* Be3Al2GeSe4 (space group C2): r2SCAN+rVV10 total magnetic moment per atom 0.00 μB per atom